Calculated properties

crystal, space group, system, functional, remark, result
SrCaNi2As2, No. 164, -, r2SCAN, -, magnetisation 0.038 T; spin polarisation at Fermi level -37 %
BaSCl, No. 71, -, HSE06, -, theoretical least direct gap 3.43 eV
Ti16C5N3, No. 8, -, r2SCAN, -, "electrons per atom (filled shells, Ti 3d) 2.8; band centre from the Fermi level (filled shells, Ti 3d) -2.11 eV; electrons per atom (filled shells, C 2p) 3.4; band centre from the Fermi level (filled shells, C 2p) -3.67 eV; electrons per atom (filled shells, N 2p) 4.1; band centre from the Fermi level (filled shells, N 2p) -5.42 eV"
ZnTe (zinc telluride), -, "Al_i diffusion, q = +3", HSE06, "In r2SCAN a form with the displaced host atom further from the guest, or the host further rearranged, lies up to 0.5 eV below the lowest compact form; this method missed its lab check", migration barrier (in all three dimensions) 0.99 eV
Cu2CdSnTeSe3, No. 8, -, HSE06, -, theoretical band gap 0.60 eV
Sc2Nb4Ga3C3, No. 15, -, r2SCAN, -, formation energy -0.69 eV/atom
InSi6Te8, No. 148, (10-14) surface plane, r2SCAN+rVV10, perhaps lowered by a distortion, surface energy 0.28 J/m2
chalcopyrite AgFeSe2, No. 122, -, r2SCAN+D3, -, spin moment of Fe 3.42 μB
V2WRu3Si3, No. 38, -, PET-OMat-S (machine-learned potential), -, volume 13.9 Å³/atom
Bi4TaV3O16, No. 5, -, r2SCAN+U, -, density 7.60 g/cm³; energy above competing phases 20 meV/atom
Sr2TaNbN2O4, No. 103, -, MACE-MPA-0 (machine-learned potential), -, bulk modulus 143 GPa
Hf2Ti2Al3, No. 65, "neutral antisite Hf on the Ti sublattice (Hf_Ti), supercell of 28 atoms", r2SCAN, -, largest shift of a host atom 0.092 Å
Mg9FeO10(OH)2, No. 156, -, r2SCAN+rVV10, -, largest atomic moment 2.70 μB; magnetisation 0.00 T; lead of parallel spins over the best other order -201 meV per magnetic atom
Sr2Ru2GeSi, P4mm, -, r2SCAN, -, interband ε2 (3 eV) 9.1; interband ε2 (5 eV) 6.4
AgBSSe, No. 24, -, SG4, -, theoretical band gap 1.63 eV
TlZnPO4 (thallium zinc phosphate), No. 4, -, r2SCAN, -, "electrons per atom (filled shells, Tl 6s) 1.9; band centre from the valence band top (filled shells, Tl 6s) -2.43 eV; electrons per atom (filled shells, Tl 6p) 0.5; band centre from the valence band top (filled shells, Tl 6p) -3.17 eV; electrons per atom (filled shells, Zn 3d) 9.9; band centre from the valence band top (filled shells, Zn 3d) -4.15 eV"